First-principles data

Calculations on orthorhombic LiGe$_{3}$P$_{3}$ (#26) with r²SCAN yield a computed band gap of 1.1 eV.
Calculations on Cr5B2P (I4/mcm) with r²SCAN yield an absorption of a small sphere in water (400 to 700 nm) of 12 μm²/μm³ and an absorption of a small sphere in water (700 to 1350 nm) of 4.0 μm²/μm³.
With PBEsol, we obtain for a tetragonal GdPtSi(110) slab (#109) (7.2 Å slab) a mean distance to the nearest neighbour of 2.547 Å, a distance between the film's outermost nuclei of 5.737 Å and a shortest distance between two atoms of 2.325 Å.
Calculations on tetragonal Sr$_{2}$SnBi$_{2}$ (#127) with r2SCAN+rVV10 yield a colour CIELAB (L*) of 73, a colour CIELAB (a*) of -1, a colour CIELAB (b*) of 2 and a colour CIELAB (C*) of 3.
Calculations on orthorhombic Na$_{3}$NbS$_{4}$ (#43) with r²SCAN yield a hole mass (along c) of 7.4 m_e, a hole mass (along b) of 14 m_e and a hole mass (along a) of 27 m_e.
Calculations on orthorhombic MoNiIr$_{2}$ (#59) with r²SCAN yield a mean Bader basin volume (Mo) of 11.8 Å³, a mean Bader basin volume (Ni) of 10.2 Å³ and a mean Bader basin volume (Ir) of 16.2 Å³.
With HSE06 with spin-orbit coupling, we obtain for Tl2Pb2O3 (I213) a computed band gap of 2.6 eV.
Calculations on orthorhombic LiMnCr$_{2}$F$_{8}$ (#35) with HSE06 yield a sizes of the largest moments within atomic spheres (Mn) of 4.26 μB and a sizes of the largest moments within atomic spheres (Cr) of 3.12 μB.
Calculations on an oxygen atom occupying a fluorine lattice site (OF) in tetragonal SrAgSF (#129) with HSE06 (remark: further charges may be stable; The perfect crystal gains by a distortion that a defect or a carrier set off in another calculation, so it is probably unstable at 0 K, and these numbers are for the undistorted form) yield a transition level above valence band (0/-1) of 0.05 eV and a transition level below conduction band (0/-1) of 2.27 eV.
Calculations on hexagonal Sr$_{3}$BiN (#194) with r2SCAN with spin–orbit coupling yield a valence spin splitting of 0.00 meV, a valence spin splitting coefficient α of 0.00 eV Å, a conduction spin splitting of 0.00 meV and a conduction spin splitting coefficient α of 0.00 eV Å.
With r2SCAN+rVV10, we obtain for a rhombohedral RbCeSe$_{2}$(10-11) slab (#166) (a half-occupied layer of Rb termination above Se) a moment within spheres of topmost atoms (Ce) of 1.01 μB.
Calculations on ScRuAuZn (Pmmm) with r²SCAN yield a states at Fermi level with spin-orbit coupling of 0.22 per eV per atom.
With r²SCAN, we obtain for monoclinic Sn$_{5}$CdSe$_{6}$ (#12) a formation energy of -0.4 eV/atom.
With r²SCAN, we obtain for rhombohedral La$_{4}$Ir$_{3}$ (#166) an absorption of a small sphere in water (400 to 700 nm) of 13 μm²/μm³ and an absorption of a small sphere in water (700 to 1350 nm) of 5.1 μm²/μm³.
Calculations on triclinic Nb$_{4}$O$_{9}$(O$_{2}$) (#1) with HSE06 yield a computed least direct gap of 3.21 eV and a computed band gap with spin-orbit coupling of 3.21 eV.
Calculations on Ba4As2O (P21/m) with r2SCAN+rVV10 yield an energy above hull of 69 meV/atom, a cohesive energy of 4.29 eV/atom and a density of 4.97 g/cm³.
Calculations on Ir2CuB (Cmcm) with r²SCAN yield a field gradient Vzz (Cu) of -0.74 ×10²¹ V/m², a field gradient's asymmetry (Cu) of 0.63, a quadrupole coupling size (Cu) of 3.93 MHz and a highest NQR line (Cu) of 2.09 MHz.
Calculations on triclinic Lu$_{3}$Y$_{5}$O$_{12}$ (#1) with r²SCAN yield an electron effective mass of 0.53 m_e.
Calculations on rhombohedral Ge$_{5}$Si$_{2}$ (#160) (at a pressure of 4.5 GPa) with Tersoff (force field) yield a volume of 21 Å³/atom.
Calculations on B19 TiPt (under uniaxial strain of +4.5% in the [001] direction, other dimensions fixed) with r²SCAN yield a lowest optical phonon at the zone centre (negative if imaginary) of 63.30 cm⁻¹.
With r²SCAN, we obtain for Ti4TaGe3 (I4/mcm) an interband ε2 (3 eV) of 16 and an interband ε2 (5 eV) of 9.1.
With optB86b-vdW, we obtain for wurtzite CdS (ε_[1-100] = -1.5%, uniaxial) a lowest optical phonon at the zone centre (negative if imaginary) of 39.26 cm⁻¹.
With r²SCAN, we obtain for tetragonal Y$_{2}$CuZn$_{3}$Al$_{4}$ (#115) an absorption of a small sphere in water (400 to 700 nm) of 13 μm²/μm³ and an absorption of a small sphere in water (700 to 1350 nm) of 6.1 μm²/μm³.
With r²SCAN, we obtain for monoclinic B$_{3}$AsO$_{6}$ (#15) a distance to the next valence band of 0.19 eV.
With r²SCAN, we obtain for tetragonal Ag$_{3}$F$_{4}$ (#122) a shear modulus of 13.0 GPa, a Young's modulus of 36.3 GPa, a Poisson ratio of 0.40, a density of 7.03 g/cm³, a hydrostatic bulk modulus of 57.5 GPa and a universal anisotropy index of 3.1.
With r²SCAN, we obtain for a self-trapped hole polaron in monoclinic RbIn$_{5}$S$_{8}$ (#12) a trapping energy of 0.22 eV, a level above valence band of 1.04 eV, a distortion energy of 0.82 eV and a hopping barrier of 0.10 eV.
With r2SCAN with HSE06 band edges, we obtain for the InP (001)/Lu interface (remark: this method failed a lab check: a barrier's change between two contacts on one III–V crystal; this method failed a lab check: a barrier's change between two nitrides or other such compounds on Si or Ge) an electron barrier of 0.19 eV and a hole barrier of 1.15 eV.
With r2SCAN with HSE06 band edges, we obtain for a fluorine atom occupying an oxygen lattice site (FO) in triclinic AgBi$_{3}$O$_{2}$(PO$_{4}$)$_{2}$ (#1) (Wyckoff position 1a (0.82, 0.35, 0.01)) a unpaired electrons (charge +1) of 0.00, a unpaired electrons (charge 0) of 1 and a unpaired electrons (charge -1) of 0.00.
With r2SCAN+rVV10, we obtain for Pt3P7 (Pca21) a volume of 16 Å³/atom.
With r2SCAN+rVV10, we obtain for MgMoN$_{2}$ (10-12)/InAs (100) a shortest distance across of 1.83 Å.
Calculations on Ni5In3Ge2 (Cmcm) with r²SCAN yield a resistivity times mean free path along worst axis of 24.9 ×10⁻¹⁶ Ω m².
With HSE06 with spin–orbit coupling, we obtain for electrons in the conduction band of olivine LiInGeO$_{4}$ a highest power factor over relaxation time (600 K) of 6.7 ×10¹⁰ W/(m K² s) and a highest power factor over relaxation time (900 K) of 12 ×10¹⁰ W/(m K² s).